crystal	symmetry	system	method	largest C–ligand distance in the first coordination shell [angstrom]
CH3N3O2Se	P-1	+0.8% biaxial strain in the (010) plane	HSE06+D3	1.089